DFT results

Compound  Space group  Functional  Exchange splitting between the lowest singlet and triplet excitons [meV]  BSE binding energy of the lowest singlet exciton [eV]  First bright exciton energy above S1 [meV]
RbMg2InCl6  P63/mmc  the Bethe-Salpeter equation (on r²SCAN's bands)  1236.5  0.893  0.000